formula  space group  case  functional  remark  result
Na2MgCdCl6  R3  -  r²SCAN  -  closest Mg–Cl contact distance 2.49 angstrom; closest Cd–Cl contact distance 2.60 angstrom; closest Na–Cl contact distance 2.73 angstrom
Y8Ir  P-62m  -  r²SCAN  -  resistivity × MFP, worst axis 89.3 ×10⁻¹⁶ Ω m²; transport spin polarization 15 %
Zn2SbI  I-42d  -  HSE  -  calculated E_g^dir 2.11 eV; calculated E_g (with SOC) 1.85 eV
TiV3Ge2Si6  C222  -  r²SCAN  -  enthalpy of formation -0.4 eV/atom
MnP-type NiSi  Pnma  +2.25% uniaxial strain along [010], other dimensions held  MACE-MPA-0 (machine-learned potential)  -  strain energy 3.101 meV per atom; uniaxial normal stress (compression negative) 3.550 GPa
PbPaVO5  C2/c  -  r²SCAN  -  valence band effective density of states N_v at 300 K 1.1e+20 cm⁻³; separation of the two highest valence bands in the VBM spin channel 0.09 eV
F-43m BN(110) on monolayer ZrS2  -  -  r²SCAN+rVV10  this method missed its lab check  static relative permittivity of the film normal to the interface 7.14
C13H15N3O2  P-1  -  r²SCAN+rVV10  -  bulk/shear modulus ratio 2.34; longitudinal sound velocity 4.08 km/s; v_t 2.13 km/s; average sound speed v_avg 2.38 km/s; Debye temperature 346 K; glass limit of κ_lat 1.1 W m⁻¹ K⁻¹